DFT results

## SnGeSe4 [C2/m]
HSE06+D3(BJ) results
cell volume V: 276.2 Å³
number of formula units Z: 2

## GaInPSb [R3m]
DFT-PBEsol results
cell volume V (hexagonal axes): 322.7 Å³
number of formula units Z: 3